Crystal  Space group  System  Theory  Remark  Result
ordered Mg0.2Zn0.8O  P3m1  Mg interstitial, in the growth that favours it most  r2SCAN with HSE06 band edges  further charges may be stable  formation energy with Fermi level at valence band top (charge +2) -1.58 eV; formation energy with Fermi level at valence band top (charge +1) 0.92 eV; formation energy with Fermi level at valence band top (charge 0) 3.59 eV
magnesium hexafluorostannate (MgSnF6)  R-3  -  DFT (r2SCAN)  -  energy above hull 0.0 meV/atom; cohesive energy 4.45 eV/atom; density 3.99 g/cm³; formation energy with spin-orbit coupling -3.168 eV/atom
CdCON2H4Cl2  P-1  -  r2SCAN+rVV10  -  electron density of states mass 0.60 m_e; effective density of conduction states at 300 K 1.2e+19 per cm³; distance to the next conduction band 0.77 eV; hole mass 14 m_e; hole density of states mass 15 m_e; effective density of valence states at 300 K 1.4e+21 per cm³
Er2Ru3Si5  Ibam  -  DFT (r2SCAN)  -  permittivity at 633 nm (ε1) 8.4; permittivity at 633 nm (ε2) 15